With r2SCAN with HSE06 band edges, we obtain for a germanium vacancy (V_{Ge}) in GeMg₆O₈ in Fm3̄m a transition level above valence band (-3/-4) of 4.53 eV and a transition level below conduction band (-3/-4) of 1.65 eV.
Calculations on AlGaO₈P₂ in C2 with r²SCAN yield an electron density of states mass of 0.57 m_e, an effective density of conduction states at 300 K of 1.1e+19 per cm³, a distance to the next conduction band of 2.92 eV, a hole mass of 5.0 m_e, a hole density of states mass of 4.5 m_e and an effective density of valence states at 300 K of 2.4e+20 per cm³.
Calculations on melt-quenched amorphous (Nb₂O₅)₀.₃₇(TiO₂)₀.₆₃ with r²SCAN (remark: a learned potential made the glass) yield a static dielectric constant of 25.892.
Calculations on AuGa₃Ge₂Mg₃ in P6̄2m with MACE-MPA-0 (machine-learned potential) yield a lowest optical phonon at the zone centre (negative if imaginary) of 50.89 cm⁻¹.
With r2SCAN+rVV10 shifted to the HSE06 gap, we obtain for MnS₄Si in C2/m a refractive index at 589 nm (at 41° from a) of 3.25, a refractive index at 589 nm (along b) of 4.35 and a refractive index at 589 nm (at 15° from c) of 4.62.
Calculations on Mo₃Ti₂V₂ in R3̄m with r²SCAN yield a plasma frequency of 4.60 eV, a rms Fermi velocity of 3.72 ×10⁵ m/s, a resistivity times mean free path of 9.70 ×10⁻¹⁶ Ω m², a lowest plasma frequency of 4.37 eV, a highest plasma frequency of 4.72 eV and a resistivity times mean free path along best axis of 9.28 ×10⁻¹⁶ Ω m².
Calculations on PrCuS2 in P21/c with r²SCAN yield an isochoric specific heat at 298 K of 0.347 J/(g K).
With r²SCAN, we obtain for the 99Ru Mössbauer parameters of RuSc₃Zn₂ in P4/mmm an isomer shift against Ru metal (Ru) of -0.05 mm/s, a quadrupole coupling (Ru) of 0.37 mm/s, a field gradient Vzz (Ru) of 4.84 ×10²¹ V/m² and a field gradient's asymmetry (Ru) of 0.00.
Calculations on a zinc–chlorine defect pair (Zn_{Cu}–Cl_{O}) in cuprous oxide in Pn3̄m with HSE06 (remark: Cl_O–Zn_Cu(+2) is lower with its parts further apart) yield a net spin moment (charge +2) of 0 μB.
Calculations on AgCuGaInSe₄ in I4̄ with r2SCAN+rVV10 yield a bulk over shear modulus of 3.13, a longitudinal sound speed of 3.96 km/s, a transverse sound speed of 1.88 km/s, a mean sound speed of 2.11 km/s, a Debye temperature of 217 K and a minimum lattice thermal conductivity of 0.51 W/(m K).
Calculations on CdPuF6 in Fm-3m with r²SCAN yield an energy above hull of 103 meV/atom, a cohesive energy of 4.47 eV/atom, a density of 4.70 g/cm³ and a formation energy with spin-orbit coupling of -3.282 eV/atom.
Calculations on RuRhSb6 in C2/m with r2SCAN+rVV10 yield a states at the Fermi level per eV per atom of its element (Ru 4d) of 0.87, a states at the Fermi level per eV per atom of its element (Rh 4d) of 0.14, a states at the Fermi level per eV per atom of its element (Sb 5s) of 0.010 and a states at the Fermi level per eV per atom of its element (Sb 5p) of 0.38.